A dilute As solute in Nb3B4 in Immm was studied in DFT (PBEsol), where its heat of solution of As equals 2.48 eV, its heat of solution of As at saturation equals 3.10 eV and its change of volume by one atom of As equals 10.1 Å³.